First-principles data

According to r2SCAN, RuFeCrSi (space group #216) has a mean spins with what they induce (Cr) of 1.98 μB.
At the r2SCAN level, A15 Cr3Si ((110) in-plane biaxial strain of -2.4%) shows a lowest optical phonon at the zone centre (negative if imaginary) of 225.3 cm⁻¹.
According to rev-vdW-DF2, HfVS2Se2 (space group #12) has a net magnetic moment of 0.2 μB/atom.
At the r2SCAN+rVV10 shifted to the HSE06 gap level, NaZn2AlTe4 (space group I-42m) shows a refractive index at long wavelengths of 2.54, an electronic permittivity of 6.47, a refractive index at 589 nm of 2.81, a birefringence at long wavelengths of 0.009, a birefringence at 589 nm of 0.029 and an onset of direct absorption at 1 per μm of 2.30 eV.
According to HSE06, Sn2Ca4S3O5 (space group #6) ((001) in-plane biaxial strain of +1%) has a volume of 18 Å³/atom.
At the PBEsol+DMFT level, SrRuAl2 (space group Cmcm) (on the lattice of SrNiAl2) shows a largest lasting moment of a d shell in the paramagnet of 0.067 μB, a largest instantaneous moment of a d shell of 1.335 μB and a mass enhancement of the quasiparticles of 1.057.
At the r2SCAN+rVV10 level, a-In–Si–O (31.7 at.% In, 6.9 at.% Si and 61.4 at.% O) (remark: a learned potential made the glass) shows a harmonic heat capacity (500 K) of 0.459 J/(g K) and a harmonic heat capacity (600 K) of 0.475 J/(g K).
At the r2SCAN level, the (10-10) face of Rh6MgAs4 (space group #187) (terminated by half a plane of Mg over 2 Rh) shows a work function of 4.2 eV.